First-principles data

[r²SCAN] Zn(N₃)₂ (zinc azide) (#5): spontaneous polarization = 42.2 μC/cm², upper limit of the energy barrier to polarisation reversal = 55.4 meV per atom, upper bound to the double-well depth of the polar distortion = 55.4 meV per atom, ideal polarisation reversal field (upper limit) = 30.2 MV/cm, energy of the nonpolar reference structure relative to the polar phase = 55.4 meV per atom
[r²SCAN+rVV10] SrSnTeSe (Pmm2): spontaneous polarization = 27.0 μC/cm², upper limit of the energy barrier to polarisation reversal = 29.5 meV per atom, upper bound to the double-well depth of the polar distortion = 29.5 meV per atom, ideal polarisation reversal field (upper limit) = 9.1 MV/cm, energy of the nonpolar reference structure relative to the polar phase = 29.5 meV per atom
[r²SCAN] double perovskite NaGdMgWO₆: spontaneous polarization = 18.4 μC/cm², upper limit of the energy barrier to polarisation reversal = 22.8 meV per atom, upper bound to the double-well depth of the polar distortion = 22.8 meV per atom, ideal polarisation reversal field (upper limit) = 26.4 MV/cm, energy of the nonpolar reference structure relative to the polar phase = 22.8 meV per atom